Computed values

Within r²SCAN+rVV10, a-Sn11.7Zn11.3In9.6Mg9.2O58.2 (remark: a learned potential made the glass) is found to have a density of 5.981 g cm⁻³, a Young's modulus E of 117.331 GPa, an avg. CN of cations of 5.249, an average bond length of 2.073 angstrom and an E_form of -1.931 eV atom⁻¹. Within r²SCAN+SOC, CaCu5-type LaNi5 (space group P6/mmm) is found to have a spin contribution to the magnetization of 0.25 T. gamma-InSe (space group R3m) (for T = 600 K) was studied in r²SCAN+rVV10, where its cubic anharmonicity of the forces at classical thermal amplitudes as a percentage of the harmonic term equals 27, its percentage contribution of four-phonon processes to the scattering of heat-carrying phonons equals 24 and its coherence contribution to lattice thermal conductivity in percent equals 2. Within r²SCAN+U, Mg2NiTa2O8 (space group C2/c) is found to have an average net Bader charge per Mg atom of 1.75 e, an average net Bader charge per Ni atom of 1.41 e, an average net Bader charge per Ta atom of 2.98 e and an average net Bader charge per O atom of -1.36 e. TbFCl2 (space group C2/c) was studied in SevenNet-0 (machine-learned potential), where its volume equals 21 Å³ per atom. Within r²SCAN, LiCaMgSiN3 (space group C2/m) is found to have a bulk/shear modulus ratio of 1.53, a longitudinal acoustic velocity of 8.44 km/s, a shear sound velocity of 4.99 km/s, an average acoustic velocity of 5.53 km/s, a Θ_D of 728 K and a minimum lattice contribution to the thermal conductivity of 2.0 W/m·K. Within r²SCAN+rVV10, Ba3Se4I2 (space group C2/c) is found to have a compression modulus of 31 GPa. BaPt2GeBi (space group P21/m) was studied in r²SCAN, where its ρλ along the worst axis equals 45.8 ×10⁻¹⁶ Ω m².